Calculated properties

[r2SCAN+rVV10] PuSb (Fm-3m): average Bader charge of Pu = 1.45 e, average Bader charge of Sb = -1.45 e
[AM05] trinickel nitride (P6322, No. 182): minimum optical phonon frequency ω_min at the Γ point (imaginary modes negative) = 135.0 cm^-1
[DFT-r2SCAN] YNbF6 (P-1): calculated density = 4.04 g/cm3, energy relative to the most stable decomposition products = 82 meV per atom, atomisation energy per atom = 5.70 eV atom⁻¹
[DFT-r2SCAN] calcium scandium aluminum sulfide Ca2ScAlS5 (Cmc21, No. 36): static k value = 15.4
[r2SCAN with hybrid band edges] 4H-SiC covered by a-Al0.8Zr0.2O1.37N0.15 (remark: a learned potential made the glass): valence band discontinuity ΔEv (positive if higher in the semiconductor) = 2.05 eV
[r2SCAN+U] Mg6ZnMnO8 (P4/mmm): net spin moment = 0.00 Bohr magnetons per atom
[DFT-r2SCAN] magnesium nickel chromium sulfide Mg2NiCr3S8 (R-3m, No. 166): S c-axis RMS displacement at 298 K = 0.096 Å, rms displacement of S perpendicular to c at 298 K = 0.095 Å
[DFT-r2SCAN] Sc2Mg5Al intermetallic (Amm2, No. 38): elastic constant C44 = 17.1 GPa, elastic constant C55 = 31.1 GPa, elastic constant C66 = 21.4 GPa
[r2SCAN+rVV10] Ca2Si(100)/ZrSe2(0001) stack: interface separation energy = 1.05 J m-2, minimum distance across the interface d_min = 2.86 Å
[DFT-r2SCAN] Cu2YLaGeSi (P3m1, No. 156): real dielectric function ε1(633 nm) = -3.5, dielectric loss factor ε″ at 633 nm wavelength = 14
[HSE06+SOC] Rb2SnO2 (P212121), electrons: thermoelectric power (TEP) at 600 K with doping of 1e+18 per cubic centimetre = -686 uV/K, thermoelectric power (TEP) at 600 K with doping of 1e+19 per cubic centimetre = -488 uV/K, thermoelectric power (TEP) at 600 K with doping of 1e+20 per cubic centimetre = -294 uV/K, thermoelectric power (TEP) at 600 K with doping of 1e+21 per cubic centimetre = -113 uV/K
[DFT-r2SCAN] LaCoGa4 intermetallic (Cmcm, No. 63): average Bader charge of La = 1.37 e, average Bader charge of Co = -0.65 e, average Bader charge of Ga = -0.18 e
[DFT-HSE06] ordered Y2Sn0.25Ge0.75Te (R-3m, No. 166): theoretical band gap = 0.00 eV
[DFT-r2SCAN] CaGeWO6 (P-31c, No. 163): non-SOC r2SCAN band gap = 3.10 eV
[DFT-r2SCAN] Sc6P2O (P21/c, No. 14): reflectance at 450 nm = 33 %, reflectance at 550 nm = 41 %, reflectance at 633 nm = 45 %, reflectance at 650 nm = 46 %
[DFT-r2SCAN] CoPdAgIn intermetallic (Pmmm, No. 47), constrained to the PtPdAgIn lattice: minimum optical phonon frequency ω_min at the Γ point (imaginary modes negative) = 66.24 cm^-1
[HSE06+SOC] barium calcium magnesium telluride BaCaMgTe3 (Cmcm, No. 63): undoped conductivity σ divided by scattering time τ at 900 K = 2.5e-05 ×10¹⁸ per Ω m s
[DFT-r2SCAN] hexagonal NiSe (P63/mmc): E_hull = 0.0 meV per atom, atomisation energy per atom = 3.94 eV atom⁻¹, calculated density = 7.08 g/cm3; vs lab value: density 7.2 g/cm³ (hexagonal, 298 K); NiSe (phase not stated): cohesive energy 728 kJ/mol (heats of formation)
[DFT-r2SCAN] zirconium zinc antimonide Zr5ZnSb3 (P63/mcm, No. 193): intraband plasma frequency Ωp = 2.5 eV, Fermi velocity vF (rms) = 0.36 ×10⁶ m/s, sum of the spin-up and spin-down DOS at the Fermi energy = 0.39 per eV per atom, EPC constant λ = 0.24, transport electron-phonon coupling constant = 0.25, energy below which phonons contribute 50% of the transport coupling constant λtr = 17 meV
[r2SCAN+rVV10] BiBr2F (Immm): atomic volume = 29.5 Å³ per atom
[r2SCAN+rVV10] rubidium copper scandium selenide RbCuScSe3 (P21/m, No. 11): number of 4p electrons per rubidium atom in filled states = 6.0, occupied Rb 4p band center relative to the Fermi level = -10.62 eV, number of 3d electrons per copper atom in filled states = 9.6, occupied Cu 3d band center relative to the Fermi level = -2.41 eV, number of 3d electrons per scandium atom in filled states = 1.7, number of 4p electrons per selenium atom in filled states = 4.8
[r2SCAN+U+rVV10] cesium lead manganese bromide Cs3PbMn2Br9 (P-3m1, No. 164): atomic volume = 33.9 Å³ per atom
[HSEsol, of the electrons alone, at long wavelengths] In3AuPd2Ti3Li2 (P3m1, No. 156): birefringence Δn = 0.067, n = 4.758
[r2SCAN+rVV10] In4Bi (Cmce): electronic DOS at the Fermi energy = 0.44 per eV per atom